## Mg2ZnMn3O8 (C2/m, No. 12)
DFT (r2SCAN) results
cell volume V: 296.5 Å³
number of atoms in the cell: 28

## Hf2ZrS6 (P-31m, No. 162)
DFT (LDA) results
unit cell volume (Z = 1): 183.9 Å³

## HgBr (I4/mmm)
r2SCAN+D4 results
volume of the conventional unit cell (8 atoms): 245.8 Å³

## stannous oxide (SnO) (Pmn21, No. 31)
DFT (LDA) results
volume of the conventional unit cell (Z = 2): 68.66 Å³

## Ti3Ag2 (I4/mmm, No. 139)
DFT (r2SCAN) results
volume of the unit cell (10 atoms): 171.5 Å³
volume per atom: 17.15 Å³

## CaTe3O8 (P42/m, No. 84)
DFT (r2SCAN) results
conventional cell volume (24 atoms): 308.4 Å³

## Mn3FeGe2 (Ibam, No. 72)
r2SCAN+rVV10 results
unit-cell volume (24 atoms): 345.1 Å³

## Sc2NiZn3 (R-3m, No. 166)
DFT (LDA) results
volume of the unit cell (hexagonal axes, Z = 3): 264.6 Å³

## CoCu (P-3m1, No. 164)
DFT (r2SCAN) results
cell volume (6 atoms): 66.60 Å³

## ZrNb2WS8 (P3m1)
rev-vdW-DF2 results
volume of the unit cell (12 atoms): 236.1 Å³
volume per atom: 19.67 Å³

## TiNb2C2 (P4/mbm)
DFT (PBEsol) results
unit cell volume: 113.0 Å³
number of atoms in the cell: 10
volume per atom: 11.30 Å³

## ReGaSi (Fdd2, No. 43)
DFT (r2SCAN) results
volume of the conventional unit cell: 326.4 Å³
number of atoms in the cell: 24
volume per atom: 13.60 Å³